Br9Cr2Cs3Li (space group P-3m1, #164) by r2SCAN+U+rVV10 => shortest Cr–Br bond length 2.54 Å, shortest Li–Br bond length 2.74 Å, shortest Cs–Br bond length 3.71 Å
Ag2O7Ta2 (space group Fd-3m, #227) by r2SCAN meta-GGA => shortest Ta–O bond length 1.97 Å, shortest Ag–O bond length 2.25 Å
Bi3GaO6 (space group Cmc21, #36) by r2SCAN meta-GGA => shortest Ga–O bond length 1.82 Å, shortest Bi–O bond length 2.16 Å
GePt6Y (space group P4/mmm, #123) by r2SCAN meta-GGA => shortest Pt–Ge bond length 2.76 Å, smallest platinum–platinum separation d_min 2.76 Å, shortest Y–Pt bond length 2.85 Å
Ce2O6Rb3Sr (space group C2/m, #12) by r2SCAN+U => shortest Ce–O bond length 2.35 Å, shortest Sr–O bond length 2.55 Å, shortest Rb–O bond length 2.86 Å
AgCu7F12 (space group Im-3) by r2SCAN meta-GGA => shortest Cu–F bond length 1.97 Å, shortest Ag–F bond length 2.78 Å
RbKSiSe3 (space group C2/m) by r2SCAN+rVV10 => shortest Si–Se bond length 2.22 Å, shortest K–Se bond length 3.29 Å, shortest Rb–Se bond length 3.36 Å
Ga5La4Ni2 (space group P2/m, #10) by r2SCAN meta-GGA => smallest nickel–nickel separation d_min 2.30 Å, shortest Ni–Ga bond length 2.37 Å, smallest gallium–gallium separation d_min 2.56 Å, shortest La–Ni bond length 2.89 Å, shortest La–Ga bond length 3.16 Å